formula, symmetry, method, result
MgC, Fm-3m, r2SCAN, density 2.43 g/cm³; cohesive energy 3.39 eV/atom; states at Fermi level 0.395 per eV per atom
ThZnSbN, "P4/nmm, #129", r²SCAN+rVV10, density 8.63 g/cm³; energy above competing phases -74 meV/atom; cohesive energy 5.10 eV/atom
UW4C4, "P4/m, #83", r2SCAN, density 15.4 g/cm³
TiSbCO5, "C2/m, #12", r²SCAN+U+rVV10, density 4.45 g/cm³; energy above competing phases 79 meV/atom
Ti2Ir5Ga, "P4/mmm, #123", r2SCAN, density 16.35 g/cm³; energy above competing phases 58 meV/atom; cohesive energy 6.75 eV/atom; states at Fermi level 0.57 per eV per atom
YGe3N3, "C222_1, #20", r2SCAN, density 5.15 g/cm³; energy above competing phases 163 meV/atom; cohesive energy 4.78 eV/atom
LaAuAl4Ge2, "R-3m, #166", r2SCAN, density 5.87 g/cm³; energy above competing phases -12 meV/atom; cohesive energy 4.23 eV/atom; states at Fermi level 0.20 per eV per atom
Ni2Pd2Cu, "Cmmm, #65", r2SCAN, density 10.3 g/cm³
Na2YScSe4, R-3m, r2SCAN, density 4.24 g/cm³; energy above competing phases 11 meV/atom; cohesive energy 4.46 eV/atom
Ba2Rh2Sn, "C2/c, #15", r2SCAN, density 7.46 g/cm³; energy above competing phases -4 meV/atom; cohesive energy 4.14 eV/atom; states at Fermi level 0.59 per eV per atom
C4H5BrN2S, Pca21, r²SCAN+rVV10, density 1.94 g/cm³
Hf2WTe2, I4/mmm, r²SCAN+rVV10, density 11.42 g/cm³; cohesive energy 5.88 eV/atom; states at Fermi level 0.453 per eV per atom